Na₂SnSe₂ (#62) by r2SCAN+rVV10 -> net magnetic moment 0.00 μB per formula unit
Co₄NiPt (#11) by r²SCAN -> net magnetic moment 8.64 μB per formula unit
CdOI2 (I4/mmm) by r2SCAN+rVV10 -> net magnetic moment 0.00 μB per formula unit
In₂Sn₇Te₁₀ (#123) by r2SCAN+rVV10 -> net magnetic moment 0.00 μB per formula unit
Ni₆GaGe (#225) by r²SCAN -> net magnetic moment 1.3 μB per formula unit
CoCu (#194) by GGA-PBEsol (remark: another spin order may be lower) -> net magnetic moment 1.58 μB per formula unit
Li₂ZnHfO₄ (#82) by HSE -> net magnetic moment 0.00 μB per formula unit
Nb₂HTe₄ (#160) by GGA-PBE -> net magnetic moment 0.00 μB per formula unit